DFT results

| Crystal | Symmetry | System | Functional | Result |
|---|---|---|---|---|
| BaNi2(AsO4)2 | R-3 | (01-15) surface, ending in O over O, from the bulk band edges | r²SCAN+U | surface ionization energy 7.7 eV |
| cubic VRbF3 | Pm-3m | - | HSE06 | electronic permittivity 2.35; refractive index 1.53; birefringence 0.000; reflectance below the gap 0.044; electronic polarisability 5.43 Å³ per formula unit |